Within r²SCAN, Cu6ZnGe (P-6m2) is found to have a bulk modulus of 148 GPa.
orthorhombic LaYNiPd (Amm2) was studied in r²SCAN, where its absorption of a small sphere in water (400 to 700 nm) equals 18 μm²/μm³ and its absorption of a small sphere in water (700 to 1350 nm) equals 6.6 μm²/μm³.
trigonal In$_{7}$Ga$_{2}$ (P$\bar{3}$1m) was studied in r²SCAN, where its absorption of a small sphere in water (400 to 700 nm) equals 5.8 μm²/μm³ and its absorption of a small sphere in water (700 to 1350 nm) equals 2.0 μm²/μm³.
hexagonal CaLaAu$_{2}$Sb$_{2}$ (P6$_{3}$/mmc) was studied in r2SCAN+rVV10, where its volume equals 26.1 Å³/atom.